Crystal  Space group  Functional  Result
PtCu2Ga  P4/mmm  BLYP  volume of the unit cell (4 atoms) 58.18 Å³
Ba  #139  RPBE  cell volume V (2 atoms) 117.2 Å³; volume per atom 58.58 Å³
Cd3SSe2  #9  DFT-r2SCAN  cell volume V (Z = 4) 664.8 Å³
Sr3Ag2  #127  DFT-r2SCAN  unit cell volume 347.1 Å³; number of atoms in the cell 10
Sr2Cu2ZrS5  #12  DFT-r2SCAN  conventional cell volume 413.8 Å³; number of atoms in the cell 20
Tm2GaGe  #11  DFT-r2SCAN  cell volume 175.8 Å³; number of atoms in the cell 8
Y2O2BrCl  P4mm  DFT-r2SCAN  cell volume V 117.1 Å³; number of atoms in the cell 6; volume per atom 19.51 Å³
NbSi6C7  #160  GFN1-xTB (tight binding)  cell volume V (hexagonal axes, 42 atoms) 488.5 Å³
ScZr4Ru3  #123  DFT-PBEsol  unit cell volume (8 atoms) 145.7 Å³
C2As2Te  P-3m1  PBE+D3(BJ)  conventional cell volume (Z = 1) 79.66 Å³
Ag6ZnGa  #187  PET-OMAD-S (machine-learned potential)  unit-cell volume 128.7 Å³; number of atoms in the cell 8; volume per atom 16.09 Å³
Ta3Ru4Cu  #47  DFT-PBEsol  unit cell volume 118.3 Å³; number of atoms in the cell 8
InGaSeTe  #160  PBE+D3(BJ)  volume of the conventional unit cell (hexagonal axes) 350.4 Å³; number of formula units Z 3
Al3B2P5  #44  MS1  unit cell volume 334.3 Å³; number of formula units Z 2
B2 RuTa  -  DFT-PBE  volume of the conventional unit cell 32.05 Å³; number of atoms in the cell 2; volume per atom 16.02 Å³
TiGeO4  #65  DFT-r2SCAN  volume of the conventional unit cell 118.6 Å³; number of formula units Z 2